Calculated properties

formula, symmetry, theory, remark, net moment per formula unit [μB]
Ru1 Se2, #122, r2SCAN, -, 0.00
Bi1 Eu2 K2 Sb1, #99, r²SCAN+rVV10, -, 14.00
Pt2RhCu3, P4/mmm, r2SCAN, another spin order may be lower, 1.38
V2MoTe6, P-6m2, MS-B86bl, another spin order may be lower, 1.99